Calculated properties

trigonal SrBr$_2$·6H$_2$O [P321, no. 150] was studied in r²SCAN+rVV10, where its cell volume V (Z = 1) equals 233.9 Å³.
triclinic Rb$_{11}$Hg(COS)(OCN)$_{11}$ [P1, no. 1] was studied in r²SCANh, where its cell volume V equals 907.2 Å³, its number of atoms in the cell equals 48 and its volume per atom equals 18.90 Å³.
trigonal BaSrCd$_4$As$_4$ [P$\bar{3}$m1, no. 164] was studied in r²SCAN, where its cell volume V equals 268.5 Å³ and its number of formula units Z equals 1.
orthorhombic RuCo$_4$Ni [Amm2, no. 38] was studied in PBEsol, where its cell volume V (Z = 2) equals 130.4 Å³.
Within HSE06+D3, α-NiS [P63/mmc] (remark: D3 may have made this false) is found to have a cell volume V of 56.00 Å³ and a number of atoms in the cell of 4.
Within PBEsol, tetragonal TiRh is found to have a cell volume V (Z = 1) of 28.83 Å³.
Within PBEsol, ZrTaN2 [Pmma] is found to have a cell volume V (8 atoms) of 88.32 Å³ and a volume per atom of 11.04 Å³.
Within r²SCAN, Cs2ThF6 [P-3] is found to have a cell volume V (9 atoms) of 194.6 Å³.
tetragonal YMg$_8$Cu$_4$ [I4/mmm, no. 139] was studied in r²SCAN, where its cell volume V (Z = 2) equals 478.9 Å³ and its volume per atom equals 18.42 Å³.
Within HSE06, LaAsO4 [I41/amd] is found to have a cell volume V of 358.5 Å³ and a number of atoms in the cell of 24.
rhombohedral AlInO$_3$ [R3c, no. 161] was studied in MACE-MPA-0 (machine-learned potential), where its cell volume V (hexagonal axes) equals 316.6 Å³ and its number of formula units Z equals 6.
Within r²SCAN, hexagonal AcAlS$_3$ [P6$_3$/mmc, no. 194] is found to have a cell volume V (10 atoms) of 209.4 Å³ and a volume per atom of 20.94 Å³.
Zr6MnP2 [P-62m] was studied in r²SCAN, where its cell volume V equals 171.3 Å³ and its number of formula units Z equals 1.
Within PBEsol, MoRuNi2 [Pmm2] is found to have a cell volume V of 49.15 Å³ and a number of formula units Z of 1.
tetragonal NbMo$_2$O$_6$ [P4$_2$/mnm, no. 136] was studied in r²SCAN+rVV10, where its cell volume V (Z = 2) equals 205.7 Å³ and its volume per atom equals 11.43 Å³.
monoclinic RaFe$_2$Se$_3$ [Pm, no. 6] was studied in r²SCAN+rVV10, where its cell volume V equals 305.6 Å³ and its number of atoms in the cell equals 12.